Formula & Symmetry & Theory & Result \\
\hline
triclinic C28H34Cl4Cu2N4O2 & P1, #1 & DFT-HSE06 & sizes of the largest moments within atomic spheres (Cu) 0.69 μB \\
tetragonal Fr3MoH8 & I-42m, #121 & DFT-HSE06 & sizes of the largest moments within atomic spheres (Mo) 0.40 μB \\
trigonal Sr3AlTi2O9 & P-3m1, #164 & DFT-HSE06 & sizes of the largest moments within atomic spheres (O) 0.13 μB \\
orthorhombic RuTa3S8 & Imm2, #44 & DFT-HSE06 & sizes of the largest moments within atomic spheres (Ta) 0.33 μB \\